BClO7Tm4 (space group No. 14), N_O, Wyckoff position 4e at (0.27, 0.11, 0.96) by DD-RSH-CAM (remark: 4f levels left out) => transition level below conduction band (+3/+2) 7.81 eV, transition level above valence band (+2/+1) 2.23 eV, transition level below conduction band (+2/+1) 5.85 eV, transition level above valence band (+1/0) 2.53 eV, transition level below conduction band (+1/0) 5.55 eV
In2Se3-oct/SnS heterobilayer by HSE06 with r²SCAN's spin-orbit shift (remark: unreliable, as it has next to no gap) => calculated lower sheet's gap 2.13 eV, calculated upper sheet's gap 1.50 eV
MnS3Sr2 (space group No. 62) by r²SCAN => largest spin moment within a sphere 4.06 μB, best other order less best altermagnet -60 meV per magnetic atom
MoO6Sr2Ti (space group No. 12) by HSE06 => sizes of the largest moments within atomic spheres (Mo) 0.98 μB